Simulation summary

formula	symmetry	system	experiment	method	remark	result
wolframite indium orthotantalate	P2/c	In-on-Ta antisite defect (In_Ta)	-	r2SCAN with HSE06 band edges	further charges may be stable	ZPL energy for electron capture by the -1 charge state 3.50 eV; structural relaxation energy after a defect of charge -1 captures an electron 1.08 eV; mean phonon energy ħω for electron capture at q = -1 51 meV; Huang–Rhys factor S (lower bound, electron capture, q = -1) 21.3; classical electron capture barrier for charge state -1 1.37 eV; peak photon energy emitted if electron capture by the -1 charge state is radiative 2.43 eV
LuAlSi2O7	C2	-	-	DFT-r2SCAN	-	static dielectric constant 10.3
r-BN	R3m	-1% uniaxial strain along [11-20]	unstrained BN (4-coordinated): refractive index = 2.117 (at 589 nm); unstrained BN (hexagonal, P63/mmc): exciton binding energy = 130 meV	HSE06+BSE	-	lowest direct exciton binding energy 0.827 eV; energy of the lowest optically active exciton 5.196 eV; refractive index at λ = 589 nm from the Bethe–Salpeter equation 2.203
Na4Y3ScTe8	R-3m	-	-	r2SCAN+rVV10	-	average Bader charge of Na 0.85 e; average Bader charge of Y 1.87 e; average Bader charge of Sc 1.73 e; average Bader charge of Te -1.35 e
amorphous Si66Zr22Al12 oxynitride with 66% N	-	-	-	r2SCAN+rVV10	a learned potential made the glass	Cahill–Pohl κ_min at 300 K 1.3 W/m-K; high-temperature amorphous limit of thermal conductivity (Cahill–Pohl) 1.7 W/m-K; longitudinal elastic wave speed 7.73 km/s; shear-wave velocity VS 4.32 km/s
NaScS2	R-3m	-	-	DFT-r2SCAN	-	mean phonon frequency ⟨ω⟩ for Na atoms 164 cm⁻¹; mean phonon frequency ⟨ω⟩ for Sc atoms 209 cm⁻¹; mean phonon frequency ⟨ω⟩ for S atoms 234 cm⁻¹
W4Nb4Ta	I4/mmm	-	-	DFT-r2SCAN	-	CIELAB lightness L* 80; CIE a* 1; colour coordinate b* 2; C* value in CIELAB color space 2
P6_3/mmc PdTe (10-10)/P6_3/mmc LaSeF (10-10) stack, fit 3	-	-	-	r2SCAN+rVV10	-	shortest distance across the interface 2.81 angstrom; dipole potential step across the interface 0.118 eV
LaNi2P2	I4/mmm	-1% biaxial strain in the (001) plane	-	v2-sregTM	-	DOS within ~0.2 eV of EF 0.587 states/eV per atom
Ga4Rb2O7	P-31m	-	-	DFT-r2SCAN	-	NN Ga–O separation 1.87 angstrom; NN Rb–O separation 2.90 angstrom
BaCa3Si10O6N12	P1	holes	-	HSE06 with spin–orbit coupling	-	Seebeck coefficient S at T = 600 K and doping concentration 1e+18 cm⁻³ 678 uV/K; Seebeck coefficient S at T = 600 K and doping concentration 1e+19 cm⁻³ 480 uV/K; Seebeck coefficient S at T = 600 K and doping concentration 1e+20 cm⁻³ 284 uV/K; Seebeck coefficient S at T = 600 K and doping concentration 1e+21 cm⁻³ 105 uV/K
TiHfN2(10-11) surface	R-3m	outermost layer Hf, subsurface N and, on the other side, outermost layer N, subsurface Ti	-	DFT-r2SCAN	-	γ_avg 2.46 J/m2; mean tensile surface stress averaged over in-plane directions 0.5 N/m
GaAl3PAs3	Cm	-	-	DFT-PBEsol	-	atomic volume 22.2 Å^3/atom
Sn2PdRhBa	I-4m2	-	-	DFT-r2SCAN	-	EFG Vzz (Ba) -7.96 ×10²¹ V/m²; EFG asymmetry parameter η at the Ba site 0.00; magnitude of the Ba quadrupole coupling constant 45.4 MHz; position of the highest-frequency peak in the barium NQR spectrum 22.7 MHz; EFG Vzz (Rh) -1.02 ×10²¹ V/m²; EFG asymmetry parameter η at the Rh site 0.00
Al3GaAs3Sb	Cm	-	-	GFN1-xTB (tight binding)	without LO-TO splitting	highest phonon wavenumber at q = 0 (without LO–TO splitting) 360 cm⁻¹
PdGa2F5	P4/mmm	-	-	DFT-PBEsol	-	DOS within ~0.2 eV of EF 0.070 states/eV per atom